DFT results

r²SCAN run on monoclinic scandium oxide Sc5O6 (No. 12) finished: smallest principal value of ħω_p = 4.08 eV, intermediate-to-maximum principal plasma frequency ratio = 0.89, solar absorptance of a flat surface = 32 %, daylight transmittance at a film thickness of 10 nm = 81 %, localized surface plasmon resonance quality factor −ε_1/ε_2 at 633 nm = 2.36, reflectance (633 nm) = 75 %
r²SCAN run on TmCuAsO (P4/nmm) finished: smallest principal value of ħω_p = 2.03 eV, intermediate-to-maximum principal plasma frequency ratio = 1, solar absorptance of a flat surface = 56 %, localized surface plasmon resonance quality factor −ε_1/ε_2 at 555 nm = 0.00, reflectance (555 nm) = 15 %